Calculated properties

Al3Ge [Pm-3m] was studied in r²SCAN, where its volume of the conventional unit cell (Z = 1) equals 66.16 Å³ and its volume per atom equals 16.54 Å³.

Within revPBE, marcasite-type RuSb2 [Pnnm] is found to have a unit cell volume (Z = 2) of 132.8 Å³ and a volume per atom of 22.14 Å³.

Within BEEF-vdW, Mo2IrRh [P4/mmm] is found to have a conventional cell volume (4 atoms) of 59.96 Å³.

HgCdSTe [R3m] was studied in LDA, where its conventional cell volume (hexagonal axes) equals 345.3 Å³ and its number of formula units Z equals 3.